{"compound": "η-carbide-type Ti4Ir2O", "method": "DFT-r2SCAN", "unit cell volume (Z = 16) [Å³]": 1567, "volume per atom [Å³]": 13.99}
{"compound": "FeInI4Br", "space_group": "P1", "method": "r²SCAN+U", "unit cell volume [Å³]": 353.9, "number of formula units Z": 1}
{"compound": "Hf2SnC MAX phase", "space_group": "P63/mmc", "method": "PBE+D3", "unit cell volume (8 atoms) [Å³]": 136.4}
{"compound": "dinickel silicide", "space_group": "Pnma", "method": "MACE-MPA-0 (machine-learned potential)", "unit cell volume (Z = 4) [Å³]": 131.4}